r²SCAN run on LaY7O12 (space group C2/c) finished: cell volume = 1226 Å³, number of formula units Z = 4
LDA run on YAl (space group Pm-3m) finished: cell volume (Z = 1) = 43.91 Å³
HSEsol run on Nd2Zr3O9 (space group P-1) finished: cell volume = 355.3 Å³, number of formula units Z = 2
HSE06 run on Fr8ZrSnTe8 (space group Amm2) finished: cell volume = 1955 Å³, number of atoms in the cell = 36
PBEsol run on MnCu4ZnGaSn (space group P4/mmm) finished: cell volume (8 atoms) = 108.6 Å³
r²SCAN run on Na2Zr7N10 (space group C2/m) finished: cell volume = 511.5 Å³, number of formula units Z = 2
r²SCAN run on sodium metaaluminate (space group I-42d) finished: cell volume (16 atoms) = 194.1 Å³
HSE06 run on diphosphorus trioxide (space group Fdd2) finished: cell volume = 744.0 Å³, number of formula units Z = 8
PBEsol run on magnesium metastannate (space group R3c) finished: cell volume (hexagonal axes, 30 atoms) = 335.9 Å³
SevenNet-0+D3(BJ) (machine-learned potential) run on YAlO3 (space group R-3c) finished: cell volume (hexagonal axes, Z = 6) = 305.6 Å³
HSE06 run on Ti2TaN3 (space group Immm) finished: cell volume = 116.9 Å³, number of atoms in the cell = 12
r²SCAN run on Ba2O(OH)2 (space group R-3m) finished: cell volume (hexagonal axes, 21 atoms) = 353.9 Å³
r²SCAN+SOC run on Ta3Sn (space group Pm-3n) finished: cell volume (8 atoms) = 148.3 Å³
rev-vdW-DF2 run on MoPF (space group P-6m2) finished: cell volume (Z = 2) = 89.37 Å³
OFR2 run on MgZnTe2 (space group Pmc2_1) finished: cell volume (8 atoms) = 242.8 Å³
PET-OMat-S (machine-learned potential) run on In2Ga5As2Sb5 (space group Cm) finished: cell volume = 835.8 Å³, number of formula units Z = 2, volume per atom = 29.85 Å³
AM05 run on KRhS2 (space group R-3m) finished: cell volume (hexagonal axes) = 234.3 Å³, number of atoms in the cell = 12
r²SCAN run on SrHg3Ti4O12 (space group C2/m) finished: cell volume = 552.0 Å³, number of atoms in the cell = 40
LDA run on MgHg2ZnSe4 (space group R3m) finished: cell volume (hexagonal axes, 24 atoms) = 622.4 Å³, volume per atom = 25.93 Å³
LDA run on K3ClBr2 (space group P-3m1) finished: cell volume (Z = 1) = 185.7 Å³, volume per atom = 30.94 Å³
PBE run on Sn3CdMgSe5 (space group Cm) finished: cell volume (20 atoms) = 517.5 Å³
SevenNet-l3i5 (machine-learned potential) run on LaZn3Pt2 (space group P6/mmm) finished: cell volume (Z = 1) = 113.1 Å³
AM05 run on CaCu2Sn2 (space group C2/m) finished: cell volume (Z = 2) = 208.7 Å³
rVV10 run on GeBi2S2Te2 (space group R3m) finished: cell volume (hexagonal axes) = 609.2 Å³, number of atoms in the cell = 21
MS0 run on MgBiO3 (space group R3) finished: cell volume (hexagonal axes) = 380.9 Å³, number of formula units Z = 6
r²SCAN run on In2GaAs2Sb (space group C2/m) finished: cell volume = 279.4 Å³, number of formula units Z = 2
PET-OMAD-S (machine-learned potential) run on Y2ZnGa3 (space group P3m1) finished: cell volume (6 atoms) = 116.8 Å³
r²SCAN+rVV10 run on MoAl31Bi16Sb16 (space group C2) finished: cell volume = 3907 Å³, number of atoms in the cell = 128
HSE06 run on Ti8Mn3Ag (space group P4/mmm) finished: cell volume (Z = 1) = 182.1 Å³
BEEF-vdW run on La4PoTe3 (space group Pm-3m) finished: cell volume = 283.0 Å³, number of atoms in the cell = 8
HSEsol run on HfZn8Si7Sb16 (space group I-4) finished: cell volume (64 atoms) = 1747 Å³
PBEsol run on PtNi (space group Pmmn) finished: cell volume = 51.71 Å³, number of atoms in the cell = 4, volume per atom = 12.93 Å³